Formula & Symmetry & Functional & Modulus of rigidity (Hill average) [GPa] & VRH-averaged elastic modulus E [GPa] & Elastic constant C11 [GPa] & Elastic constant C12 [GPa] & Elastic constant C13 [GPa] & Elastic constant C33 [GPa] \\
\hline
Pd₅Y₂Si₂ & #123 & SevenNet-l3i5 (machine-learned potential) & 38.60 & 105.3 & 170.0 & 97.87 & 112.7 & 177.1 \\